When orthorhombic Sr<sub>2</sub>AuZn<sub>3</sub> (Imm2) is calculated with PET-OMat-S (machine-learned potential), the volume of the unit cell is 307.2 Å³ and the number of atoms in the cell is 12. When monoclinic Li<sub>2</sub>SiTe<sub>3</sub> (Cc) is calculated with DFT-PBEsol, the volume of the unit cell (24 atoms) is 687.6 Å³.